Simulation summary

monoclinic FePS in P2<sub>1</sub>/c was studied in r²SCAN, where its Pugh's ductility index (B/G) equals 1.13, its v<sub>l</sub> equals 8.56 km/s, its shear wave velocity equals 5.45 km/s, its Debye-averaged speed of sound equals 6.00 km/s, its Debye characteristic temperature equals 759 K and its κ<sub>ph</sub>,min equals 2.0 W m-1 K-1. monoclinic Ti<sub>8</sub>C<sub>4</sub>O<sub>3</sub> in C2/m was studied in r²SCAN (remark: metallic, and in good metals electrons carry most of the heat), where its Pugh's ductility index (B/G) equals 1.56, its v<sub>l</sub> equals 9.07 km/s, its shear wave velocity equals 5.34 km/s, its Debye-averaged speed of sound equals 5.91 km/s, its Debye characteristic temperature equals 803 K and its κ<sub>ph</sub>,min equals 2.3 W m-1 K-1. Within r²SCAN, monoclinic Hf<sub>2</sub>ZrNiPd<sub>3</sub>As<sub>4</sub> in Pm (remark: metallic, and in good metals electrons carry most of the heat) is found to have a Pugh's ductility index (B/G) of 2.38, a v<sub>l</sub> of 4.73 km/s, a shear wave velocity of 2.45 km/s, a Debye-averaged speed of sound of 2.75 km/s, a Debye characteristic temperature of 315 K and a κ<sub>ph</sub>,min of 0.79 W m-1 K-1. Within r²SCAN, TlEuMo2O8 in No. 126 is found to have a Pugh's ductility index (B/G) of 1.75, a v<sub>l</sub> of 3.90 km/s, a shear wave velocity of 2.22 km/s, a Debye-averaged speed of sound of 2.47 km/s, a Debye characteristic temperature of 295 K and a κ<sub>ph</sub>,min of 0.75 W m-1 K-1. triclinic Y<sub>6</sub>PdBr<sub>10</sub> in P-1 was studied in r2SCAN+rVV10, where its Pugh's ductility index (B/G) equals 1.59, its v<sub>l</sub> equals 3.02 km/s, its shear wave velocity equals 1.77 km/s, its Debye-averaged speed of sound equals 1.96 km/s, its Debye characteristic temperature equals 186 K and its κ<sub>ph</sub>,min equals 0.37 W m-1 K-1. Within r²SCAN, matlockite-type samarium oxide chloride is found to have a Pugh's ductility index (B/G) of 2.09, a v<sub>l</sub> of 4.74 km/s, a shear wave velocity of 2.56 km/s, a Debye-averaged speed of sound of 2.86 km/s, a Debye characteristic temperature of 325 K and a κ<sub>ph</sub>,min of 0.80 W m-1 K-1. Within r²SCAN, tetragonal Ca<sub>2</sub>Cu<sub>4</sub>ZnGe<sub>3</sub> in P-4m2 (remark: metallic, and in good metals electrons carry most of the heat) is found to have a Pugh's ductility index (B/G) of 2.24, a v<sub>l</sub> of 4.79 km/s, a shear wave velocity of 2.54 km/s, a Debye-averaged speed of sound of 2.83 km/s, a Debye characteristic temperature of 328 K and a κ<sub>ph</sub>,min of 0.83 W m-1 K-1. Within r²SCAN, monoclinic Ca<sub>2</sub>PdAs<sub>2</sub> in C2/m (remark: metallic, and in good metals electrons carry most of the heat) is found to have a Pugh's ductility index (B/G) of 1.94, a v<sub>l</sub> of 4.58 km/s, a shear wave velocity of 2.53 km/s, a Debye-averaged speed of sound of 2.82 km/s, a Debye characteristic temperature of 298 K and a κ<sub>ph</sub>,min of 0.68 W m-1 K-1. Within r²SCAN, La2Ir4AsP3 in P-4m2 (remark: metallic, and in good metals electrons carry most of the heat) is found to have a Pugh's ductility index (B/G) of 2.27, a v<sub>l</sub> of 4.99 km/s, a shear wave velocity of 2.63 km/s, a Debye-averaged speed of sound of 2.94 km/s, a Debye characteristic temperature of 338 K and a κ<sub>ph</sub>,min of 0.85 W m-1 K-1. tetragonal SrRuIrGe<sub>2</sub> in I-4m2 was studied in r²SCAN (remark: metallic, and in good metals electrons carry most of the heat), where its Pugh's ductility index (B/G) equals 1.49, its v<sub>l</sub> equals 4.51 km/s, its shear wave velocity equals 2.68 km/s, its Debye-averaged speed of sound equals 2.97 km/s, its Debye characteristic temperature equals 331 K and its κ<sub>ph</sub>,min equals 0.77 W m-1 K-1. tetragonal Nb<sub>5</sub>GaP<sub>2</sub> in I4/mcm was studied in r²SCAN (remark: metallic, and in good metals electrons carry most of the heat), where its Pugh's ductility index (B/G) equals 1.71, its v<sub>l</sub> equals 6.68 km/s, its shear wave velocity equals 3.83 km/s, its Debye-averaged speed of sound equals 4.26 km/s, its Debye characteristic temperature equals 503 K and its κ<sub>ph</sub>,min equals 1.3 W m-1 K-1. Within r2SCAN+rVV10, tetragonal zinc aluminum telluride in I-4 is found to have a Pugh's ductility index (B/G) of 1.65, a v<sub>l</sub> of 3.70 km/s, a shear wave velocity of 2.15 km/s, a Debye-averaged speed of sound of 2.38 km/s, a Debye characteristic temperature of 227 K and a κ<sub>ph</sub>,min of 0.46 W m-1 K-1. Within r²SCAN, monoclinic Ba<sub>4</sub>Mg(CN<sub>2</sub>)<sub>4</sub>F<sub>2</sub> in P2<sub>1</sub>/c is found to have a Pugh's ductility index (B/G) of 2.65, a v<sub>l</sub> of 4.77 km/s, a shear wave velocity of 2.39 km/s, a Debye-averaged speed of sound of 2.68 km/s, a Debye characteristic temperature of 323 K and a κ<sub>ph</sub>,min of 0.87 W m-1 K-1. Within r²SCAN, orthorhombic Y<sub>7</sub>Au<sub>2</sub>Te<sub>2</sub> in Imm2 (remark: metallic, and in good metals electrons carry most of the heat) is found to have a Pugh's ductility index (B/G) of 2.04, a v<sub>l</sub> of 3.95 km/s, a shear wave velocity of 2.15 km/s, a Debye-averaged speed of sound of 2.40 km/s, a Debye characteristic temperature of 235 K and a κ<sub>ph</sub>,min of 0.50 W m-1 K-1. LaYCu2O2S2 in P4mm was studied in r²SCAN, where its Pugh's ductility index (B/G) equals 2.58, its v<sub>l</sub> equals 4.93 km/s, its shear wave velocity equals 2.49 km/s, its Debye-averaged speed of sound equals 2.79 km/s, its Debye characteristic temperature equals 330 K and its κ<sub>ph</sub>,min equals 0.87 W m-1 K-1. Nb2Ru in P-3m1 was studied in r²SCAN (remark: metallic, and in good metals electrons carry most of the heat), where its Pugh's ductility index (B/G) equals 2.41, its v<sub>l</sub> equals 6.04 km/s, its shear wave velocity equals 3.12 km/s, its Debye-averaged speed of sound equals 3.49 km/s, its Debye characteristic temperature equals 410 K and its κ<sub>ph</sub>,min equals 1.1 W m-1 K-1. V6AuSi in Pm-3 was studied in r²SCAN (remark: metallic, and in good metals electrons carry most of the heat), where its Pugh's ductility index (B/G) equals 2.00, its v<sub>l</sub> equals 6.48 km/s, its shear wave velocity equals 3.55 km/s, its Debye-averaged speed of sound equals 3.96 km/s, its Debye characteristic temperature equals 494 K and its κ<sub>ph</sub>,min equals 1.3 W m-1 K-1. orthorhombic Rb<sub>2</sub>PuCl<sub>5</sub> in Pnma was studied in r2SCAN+rVV10, where its Pugh's ductility index (B/G) equals 1.86, its v<sub>l</sub> equals 3.00 km/s, its shear wave velocity equals 1.68 km/s, its Debye-averaged speed of sound equals 1.87 km/s, its Debye characteristic temperature equals 181 K and its κ<sub>ph</sub>,min equals 0.38 W m-1 K-1. Within r²SCAN, rhombohedral Cu<sub>3</sub>TaTeSe<sub>3</sub> in R3m is found to have a Pugh's ductility index (B/G) of 1.53, a v<sub>l</sub> of 3.29 km/s, a shear wave velocity of 1.95 km/s, a Debye-averaged speed of sound of 2.16 km/s, a Debye characteristic temperature of 224 K and a κ<sub>ph</sub>,min of 0.49 W m-1 K-1. Within r²SCAN, rhombohedral Ba<sub>7</sub>Bi(BO<sub>3</sub>)<sub>6</sub> in R-3 is found to have a Pugh's ductility index (B/G) of 2.23, a v<sub>l</sub> of 4.40 km/s, a shear wave velocity of 2.33 km/s, a Debye-averaged speed of sound of 2.60 km/s, a Debye characteristic temperature of 312 K and a κ<sub>ph</sub>,min of 0.82 W m-1 K-1. Within r2SCAN+rVV10, monoclinic C<sub>10</sub>H<sub>11</sub>MnO<sub>3</sub> in P2<sub>1</sub>/m is found to have a Pugh's ductility index (B/G) of 1.87, a v<sub>l</sub> of 3.55 km/s, a shear wave velocity of 1.99 km/s, a Debye-averaged speed of sound of 2.21 km/s, a Debye characteristic temperature of 312 K and a κ<sub>ph</sub>,min of 0.94 W m-1 K-1. Within r²SCAN, orthorhombic Sr<sub>2</sub>SnS<sub>5</sub> in P2<sub>1</sub>2<sub>1</sub>2 is found to have a Pugh's ductility index (B/G) of 1.71, a v<sub>l</sub> of 4.61 km/s, a shear wave velocity of 2.65 km/s, a Debye-averaged speed of sound of 2.94 km/s, a Debye characteristic temperature of 304 K and a κ<sub>ph</sub>,min of 0.67 W m-1 K-1. Within r²SCAN, orthorhombic CaTi<sub>2</sub>O<sub>2</sub>(PO<sub>4</sub>)<sub>2</sub> in Fdd2 is found to have a Pugh's ductility index (B/G) of 1.71, a v<sub>l</sub> of 7.85 km/s, a shear wave velocity of 4.50 km/s, a Debye-averaged speed of sound of 5.00 km/s, a Debye characteristic temperature of 661 K and a κ<sub>ph</sub>,min of 1.9 W m-1 K-1. Within r2SCAN+rVV10, C20H16Cl2N2O4Zn2 in P-1 is found to have a Pugh's ductility index (B/G) of 2.91, a v<sub>l</sub> of 4.02 km/s, a shear wave velocity of 1.95 km/s, a Debye-averaged speed of sound of 2.20 km/s, a Debye characteristic temperature of 299 K and a κ<sub>ph</sub>,min of 0.92 W m-1 K-1. Within r²SCAN, TiCrGeC in P-3m1 (remark: metallic, and in good metals electrons carry most of the heat) is found to have a Pugh's ductility index (B/G) of 1.56, a v<sub>l</sub> of 6.98 km/s, a shear wave velocity of 4.11 km/s, a Debye-averaged speed of sound of 4.55 km/s, a Debye characteristic temperature of 581 K and a κ<sub>ph</sub>,min of 1.6 W m-1 K-1. Within r²SCAN, rhombohedral CdGa<sub>4</sub>As<sub>4</sub>S in R3m is found to have a Pugh's ductility index (B/G) of 1.75, a v<sub>l</sub> of 4.87 km/s, a shear wave velocity of 2.77 km/s, a Debye-averaged speed of sound of 3.08 km/s, a Debye characteristic temperature of 322 K and a κ<sub>ph</sub>,min of 0.71 W m-1 K-1. Within r²SCAN, monoclinic MnFe<sub>3</sub>Ga in P2<sub>1</sub>/m (remark: metallic, and in good metals electrons carry most of the heat) is found to have a Pugh's ductility index (B/G) of 2.32, a v<sub>l</sub> of 5.20 km/s, a shear wave velocity of 2.72 km/s, a Debye-averaged speed of sound of 3.04 km/s, a Debye characteristic temperature of 389 K and a κ<sub>ph</sub>,min of 1.1 W m-1 K-1. Within r²SCAN, Ba2SmCu3O6 in No. 123 is found to have a Pugh's ductility index (B/G) of 2.24, a v<sub>l</sub> of 5.03 km/s, a shear wave velocity of 2.66 km/s, a Debye-averaged speed of sound of 2.97 km/s, a Debye characteristic temperature of 360 K and a κ<sub>ph</sub>,min of 0.95 W m-1 K-1. triclinic C<sub>12</sub>H<sub>22</sub>N<sub>10</sub>O<sub>8</sub> in P-1 was studied in r2SCAN+rVV10, where its Pugh's ductility index (B/G) equals 3.06, its v<sub>l</sub> equals 4.51 km/s, its shear wave velocity equals 2.15 km/s, its Debye-averaged speed of sound equals 2.42 km/s, its Debye characteristic temperature equals 354 K and its κ<sub>ph</sub>,min equals 1.2 W m-1 K-1. Within r²SCAN, tetragonal Ba<sub>2</sub>Mg<sub>3</sub>In<sub>4</sub>Ga in P-4m2 (remark: metallic, and in good metals electrons carry most of the heat) is found to have a Pugh's ductility index (B/G) of 1.82, a v<sub>l</sub> of 3.55 km/s, a shear wave velocity of 2.00 km/s, a Debye-averaged speed of sound of 2.22 km/s, a Debye characteristic temperature of 216 K and a κ<sub>ph</sub>,min of 0.45 W m-1 K-1. Within r2SCAN+rVV10, orthorhombic Y<sub>2</sub>SnBi in Cmcm (remark: metallic, and in good metals electrons carry most of the heat) is found to have a Pugh's ductility index (B/G) of 1.84, a v<sub>l</sub> of 3.93 km/s, a shear wave velocity of 2.20 km/s, a Debye-averaged speed of sound of 2.45 km/s, a Debye characteristic temperature of 237 K and a κ<sub>ph</sub>,min of 0.49 W m-1 K-1. Within r²SCAN, tetragonal Ti<sub>8</sub>Nb in I4/mmm (remark: metallic, and in good metals electrons carry most of the heat) is found to have a Pugh's ductility index (B/G) of 3.72, a v<sub>l</sub> of 5.65 km/s, a shear wave velocity of 2.51 km/s, a Debye-averaged speed of sound of 2.84 km/s, a Debye characteristic temperature of 326 K and a κ<sub>ph</sub>,min of 0.88 W m-1 K-1.